Calculated properties

MgLaCuP₂ (space group No. 156), biaxially strained by -2.4% in the (11-20) plane, cell otherwise fixed by PBEsol -> softest optical mode frequency at q = 0 (negative if unstable) 110.9 cm-1
Ba₂MgMoO₆ (space group No. 225) by r²SCAN -> E_f -2.9 eV per atom
Sr₂Ca₃Ni₂ (space group No. 12) by HSE06 -> softest optical mode frequency at q = 0 (negative if unstable) 67.70 cm-1
MnSiO₃ clinopyroxene, neutral V_O defect, 4e site (0.38, 0.01, 0.22), under O-rich conditions by r2SCAN+U -> defect formation energy 5.8 eV
Hg5SSe4 (space group I4/mmm) by vdW-DF-C09 -> E_f -0.4 eV per atom
P42/mnm MoO2(100) on P63/m AcBr3(10-10) by r2SCAN+rVV10 (remark: this method failed a lab check: work of separation) -> ideal work of separation (W_sep) 0.60 J/m^2
ZrWMo2S8 (space group P-6m2), Fe substituting for Mo, 1 in 6 by MACE-MPA-0 (machine-learned potential) (remark: doubtful: it includes the strain energy of another functional's geometry) -> substitution energy 2.3 eV
HoZnIn (space group P63/mmc) by r²SCAN -> mean atoms-in-molecules (AIM) charge on Ho 1.45 e, mean atoms-in-molecules (AIM) charge on Zn -0.54 e, mean atoms-in-molecules (AIM) charge on In -0.91 e
Li₃SmY₂S₆ (space group No. 12) by r²SCAN -> splitting of the top two valence bands 0.09 eV
rippite (KNbSi₂O₇) by r²SCAN -> distance to the convex hull 0.0 meV/atom, cohesive energy 6.26 eV per atom, D_calc 3.19 g/cc
LaZnPO (space group No. 129) by HSE06 -> E_f -2.0 eV per atom
Sn₄TeS₃ (space group No. 6) by r2SCAN and r2SCAN+rVV10 (remark: signs depend on the cell's orientation) -> Pockels tensor component r53 1.32 pm/V, Pockels tensor component r31 -0.40 pm/V, Pockels tensor component r51 -0.30 pm/V, Pockels tensor component r42 -0.12 pm/V